Simulation summary

Formula & Symmetry & Method & Result \\
\hline
rhombohedral ScMg$_2$HfPd$_4$ & R-3m & r2SCAN & modulus of rigidity 35.7 GPa; modulus of elasticity 97.7 GPa; lateral contraction ratio ν 0.37; D$_{calc}$ 8.55 g/cm^3; bulk modulus of elasticity 123 GPa; universal anisotropic index 0.55 \\
rhombohedral Sr$_6$YAl(BO$_3$)$_6$ & R-3 & r2SCAN & modulus of rigidity 50 GPa; modulus of elasticity 128 GPa \\
monoclinic PbSn$_2$GeTe$_4$ & Cm & r2SCAN+rVV10 & modulus of rigidity 23 GPa; modulus of elasticity 57 GPa \\
orthorhombic Mo$_2$Mn$_4$Zn$_4$GaAl$_2$B$_2$ & Cmmm & r2SCAN & modulus of rigidity 79 GPa; modulus of elasticity 196 GPa \\
trigonal AgPdAsO$_6$ & P-31c & r2SCAN & modulus of rigidity 64.0 GPa; modulus of elasticity 167 GPa; lateral contraction ratio ν 0.30; D$_{calc}$ 6.47 g/cm^3; bulk modulus of elasticity 132 GPa; universal anisotropic index 0.75 \\
trigonal Y$_3$SbAs$_2$ & P-3m1 & r2SCAN+rVV10 & modulus of rigidity 50.8 GPa; modulus of elasticity 125 GPa; lateral contraction ratio ν 0.23; D$_{calc}$ 5.72 g/cm^3; bulk modulus of elasticity 77.1 GPa; universal anisotropic index 0.72 \\
C14 TiZn2 & P63/mmc & r2SCAN & modulus of rigidity 78.2 GPa; modulus of elasticity 192 GPa; lateral contraction ratio ν 0.23; D$_{calc}$ 6.70 g/cm^3; bulk modulus of elasticity 118 GPa; universal anisotropic index 0.01 \\
ScWTc2 & Fm-3m & r2SCAN & modulus of rigidity 91 GPa; modulus of elasticity 240 GPa \\
AgInSnTe4 & I-4 & r2SCAN+rVV10 & modulus of rigidity 14.9 GPa; modulus of elasticity 38.3 GPa; lateral contraction ratio ν 0.28; D$_{calc}$ 5.93 g/cm^3; bulk modulus of elasticity 29.4 GPa; universal anisotropic index 0.94 \\
tetragonal Hf$_4$Co$_4$Si$_7$ & I4/mmm & r2SCAN & modulus of rigidity 132 GPa; modulus of elasticity 325 GPa; lateral contraction ratio ν 0.23; D$_{calc}$ 9.32 g/cm^3; bulk modulus of elasticity 198 GPa; universal anisotropic index 0.07 \\
cubic CaCu$_3$Mn$_2$Ru$_2$O$_{12}$ & Pn-3 & r2SCAN & modulus of rigidity 108 GPa; modulus of elasticity 277 GPa \\
La9Sn3N2 & P-3m1 & r2SCAN & modulus of rigidity 21.5 GPa; modulus of elasticity 56.8 GPa; lateral contraction ratio ν 0.32; D$_{calc}$ 6.78 g/cm^3; bulk modulus of elasticity 53.9 GPa; universal anisotropic index 1.1 \\
tetragonal inverse spinel Mg$_2$SnO$_4$ & - & r2SCAN & modulus of rigidity 75 GPa; modulus of elasticity 192 GPa \\
InAlO3 & R-3 & r2SCAN & modulus of rigidity 98 GPa; modulus of elasticity 254 GPa \\
Hf2GeAs & P4/mmm & r2SCAN & modulus of rigidity 74.9 GPa; modulus of elasticity 188 GPa; lateral contraction ratio ν 0.26; D$_{calc}$ 10.6 g/cm^3; bulk modulus of elasticity 129 GPa; universal anisotropic index 1.4 \\
monoclinic MnPt$_5$ & C2/m & r2SCAN & modulus of rigidity 76.0 GPa; modulus of elasticity 206 GPa; lateral contraction ratio ν 0.36; D$_{calc}$ 18.8 g/cm^3; bulk modulus of elasticity 237 GPa; universal anisotropic index 0.53 \\